alpha-AlCe3; PBE+D3; magnetic moment: 0.00 μB per formula unit
La2MnRh2 [Immm]; DFT-r2SCAN (remark: other calculations of this phase find no net moment); magnetic moment: 4.04 μB per formula unit
CsGe2Ir4LaSi2 [P4/mmm]; DFT-PBEsol; magnetic moment: 0.00 μB per formula unit
F5H2NSc2 [C2]; DFT-r2SCAN; magnetic moment: 0.00 μB per formula unit
Bi3Fe3S8 [R-3m]; revPBE (remark: another spin order may be lower); magnetic moment: 12.80 μB per formula unit
Cu3CrF12 [C2/c]; r2SCAN+U; magnetic moment: 0.00 μB per formula unit
Tl2TeBr6 [I4/m]; rev-vdW-DF2; magnetic moment: 0.00 μB per formula unit
GaVI3 [Cmcm]; r2SCAN+rVV10 (remark: the magnetic order is undecided); magnetic moment: 3.0 μB per formula unit